At the PBEsol0 level, Ga2BrCl in Amm2 (remark: doubtful: it includes the strain energy of another functional's geometry) shows an energy relative to the composition-weighted average of GaCl and GaBr in their Cmcm forms of 1.148 meV per atom.